r2SCAN+rVV10 predicts that Pm-3m CoAl(110) on F-43m AlAs(110) has a shortest interatomic distance across the interface of 2.41 Å and an interface dipole Δ of 0.834 eV. r2SCAN+rVV10 gives monoclinic C₁₆H₁₆ClNO₃ (P2₁) an average Bader charge of C of 0.25 e, an average Bader charge of H of 0.06 e, an average Bader charge of O of -1.16 e, an average Bader charge of N of -1.30 e and an average Bader charge of Cl of -0.27 e. r2SCAN gives Rh3In3Ga (R-3m) a per-atom electron population of the occupied Rh(4d) states of 8.5, a mean energy of the filled rhodium 4d states measured from the Fermi level of -2.63 eV, a per-atom electron population of the occupied In(5s) states of 1.0, a mean energy of the filled indium 5s states measured from the Fermi level of -6.80 eV, a per-atom electron population of the occupied In(5p) states of 1.9 and a mean energy of the filled indium 5p states measured from the Fermi level of -4.05 eV. r2SCAN+rVV10 predicts that Zn2GeTe4 (I-42m) has a pressure derivative of the highest mode frequency of 3.5 cm-1/GPa, a Grüneisen parameter of the highest-frequency mode of 0.53, a γ_min for phonon modes with ω ≥ 50 cm-1 of -0.1 and a B of 34 GPa.